Computed values

Calculations on GaPPt5 (#123) (under uniaxial strain of -4.5% in the [110] direction) with rev-vdW-DF2 yield an average volume per atom of 15 A^3/atom.
With r2SCAN, we obtain for Sc2Co2Ge (Immm) an elastic stiffness C11 of 217 GPa, an elastic stiffness C12 of 93.5 GPa, an elastic stiffness C13 of 79.8 GPa, an elastic stiffness C22 of 251 GPa, an elastic stiffness C23 of 60.2 GPa and an elastic stiffness C33 of 156 GPa.
Calculations on ScPt2 (Fd-3m) with r2SCAN yield a G-modulus of 85 GPa and a Young's modulus of 224 GPa.
Calculations on a hydrogen interstitial defect in Cu2HgSeSiTe3 (#8) (in the growth regime where the defect forms most readily) with r2SCAN+rVV10 with HSE06 band edges yield a formation energy at the VBM for charge state +1 of 1.29 eV and a formation energy at the VBM for charge state -1 of 2.04 eV.
With r2SCAN + SOC, we obtain for Se3V2 (#1) a magnetization due to electron spin of 0.44 T.
With r2SCAN, we obtain for AlAu2GeLa (#129) a mass per unit volume of 10.09 g/cm^3, a ΔE vs. competing phases of -26 meV/atom, a cohesive energy per atom of 4.44 eV atom⁻¹ and a N(EF) of 0.34 per eV per atom.
Calculations on BaMgB2O5 (C2) with HSE06+BSE yield a lowest direct exciton binding energy of 0.889 eV, an energy of the lowest optically active exciton of 5.615 eV and a n(589 nm) with excitonic effects of 1.753.
Calculations on Cs3Li2P2Rb (#6) with rev-vdW-DF2 yield an average volume per atom of 35 A^3/atom.
Calculations on InGa2AlSb2As2 (Cm) (-3% uniaxial strain along [001]) with SevenNet-0 (machine-learned potential) yield a softest optical mode frequency at q = 0 (negative if unstable) of 50.23 cm^-1.
Calculations on As4BaRh6 (#187) with r2SCAN yield a mean Ba Bader volume of 21.0 Å^3, a mean Rh Bader volume of 16.1 Å^3 and a mean As Bader volume of 15.4 Å^3.
With r2SCAN+rVV10, we obtain for C6H13O3PSe (Cc) a ΔE_hull of 116 meV/atom, a cohesive energy per atom of 4.26 eV atom⁻¹ and a mass per unit volume of 1.72 g/cm^3.
Calculations on Au4InMg2Sn (#166) with r2SCAN yield a Drude plasma frequency of 6.38 eV, an rms Fermi velocity ⟨v_F²⟩^(1/2) of 10.6 ×10⁵ m/s, a product of resistivity and mean free path of 13.5 ×10⁻¹⁶ Ω m², a plasma frequency along the direction where it is lowest of 6.25 eV, an ωp,max of 6.44 eV and a best-axis ρλ of 13.3 ×10⁻¹⁶ Ω m².